Within r2SCAN, SrCaPd2Ga2 (P-3m1) is found to have a bulk modulus B of 54 GPa.
Within r2SCAN, the (21-30) face of V6Mo (R-3) is found to have a surface energy σ of 3.0 J/m2.
TiNbAu (P2_1/m) was studied in r2SCAN, where its first-neighbor distance r(Nb–Nb) equals 2.69 Å and its minimum titanium–gold bond distance d_min equals 2.78 Å.
Within r2SCAN, La4PdPt3 (Pmm2) is found to have a DOS at the Fermi level of 0.73 per eV per atom.
Within r2SCAN, Rh2WO6 (P42/mnm) is found to have a Pugh ratio (K/G) of 2.95, a longitudinal wave speed cL of 6.68 km s⁻¹, a transverse speed of sound of 3.23 km s⁻¹, a mean sound speed of 3.63 km s⁻¹, a T_Debye of 489 K and a glass limit of κ_lat of 1.5 W/m-K.
Within r2SCAN, a F–vacancy defect pair (FO–VGe) in quartz-type germanium oxide (remark: F_O–v_Ge can rearrange into a lower defect; v_Ge can rearrange into a lower defect) is found to have a pairing energy for F_O¹⁺ + V_Ge¹⁻ -> (F_O-V_Ge)⁰ (positive means attraction) of 3.26 eV and a pairing energy for F_O¹⁺ + V_Ge²⁻ -> (F_O-V_Ge)¹⁻ (positive means attraction) of 3.56 eV.
Pr3Si6N11 (P4bm) was studied in r2SCAN+rVV10, where its theoretical density equals 5.00 g/cm3 and its formation energy with respect to competing phases equals -36 meV atom⁻¹.
Mn2FeAl3 (P4/mmm) (+2% biaxial strain in the (001) plane) was studied in PBEsol, where its computed band gap equals 0.0 eV.